Computed values

| Formula | Space group | System | Functional | Result |
|---|---|---|---|---|
| rhombohedral RbReF₆ | #166 | - | DFT-r2SCAN | V/N 16.3 Å³/atom |
| Cu2ZnIn2S5 | Cm | - | DFT-r2SCAN | elastic tensor component C46 -5.8 GPa |
| CuAu-ordered Ga2AsP | P-4m2 | - | DFT-r2SCAN | n(Ga 4s) per atom summed over filled states 1.0; occupied Ga 4s band centre relative to the VBM -7.13 eV; n(Ga 4p) per atom summed over filled states 1.9; n(As 4s) per atom summed over filled states 1.4; occupied As 4s band centre relative to the VBM -10.95 eV; n(As 4p) per atom summed over filled states 3.6 |
| cubic Pd₂PtSb | #216 | - | DFT-r2SCAN | minimum Pd–Pd interatomic distance 2.77 angstrom; d_NN(Pd–Pt) 2.77 angstrom; d_NN(Pd–Sb) 2.77 angstrom |
| monoclinic HfTiTe₃ | #11 | - | r²SCAN+rVV10 | calculated SOC-corrected band gap 0.00 eV |
| monoclinic Rb₃SmBi₂Te₆ | #12 | - | r²SCAN+rVV10 | electron effective mass m* 0.50 m₀ |
| MnGa3 | P42/mnm | (001) surface, ending in half a plane of Ga over half a plane of Ga and MnGa | DFT-r2SCAN | workfunction 4.27 eV |
| orthorhombic YSc₂RhIn₃Ge₂ | #38 | - | DFT-r2SCAN | average Bader charge of Y 1.60 e; average Bader charge of Sc 1.52 e; average Bader charge of Rh -1.45 e; average Bader charge of In -0.02 e; average Bader charge of Ge -1.56 e |